CS$_{14}$ (R-3m), at 6 GPa by r²SCAN+D3(BJ) → dilatation ΔV/V -21.67 %
B2 CoFe, (110) biaxial strain, ε = -1.2% by r2SCAN → lowest zone-center optical phonon frequency (negative if imaginary) 278.2 cm-1
Ca$_{2}$PbGeTe$_{4}$ (Cmmm) by r²SCAN+rVV10 → ΔE$_{f}$ -1.07 eV atom⁻¹
MnZr$_{4}$S$_{8}$ (R-3m) by r2SCAN → EFG V$_{zz}$ (Mn) 0.46 ×10²¹ V/m², Mn quadrupolar asymmetry parameter η$_{Q}$ 0.32, size of the Mn NMR quadrupolar coupling C$_{Q}$ 3.71 MHz, maximum manganese nuclear quadrupole resonance (NQR) frequency 1.09 MHz